Computed values

Compound & Symmetry & Method & g(EF) [per eV per atom] \\
\hline
monoclinic Mg3Rh2Zn4 & C2/m, no. 12 & DFT (r2SCAN) & 0.33 \\